First-principles data

According to PET-MAD-S 1.6 (machine-learned potential), the (11-20) surface of RaCd2As2 (space group P-3m1) (6.8 Å film) has a surface energy of 0.6 J m⁻².
At the r2SCAN+rVV10 level, the (312) tetragonal Zr$_{2}$Pd surface (space group I4/mcm) shows a surface energy of 2.0 J m⁻².
At the r2SCAN+rVV10 level, the (10-1) monoclinic Tl$_{2}$MnCl$_{4}$ surface (space group P2$_{1}$/m) shows a surface energy of 0.2 J m⁻².
According to r2SCAN, the (11-23) hexagonal MnFe$_{5}$ surface (space group P6$_{3}$mc) has a surface energy of 2.0 J m⁻².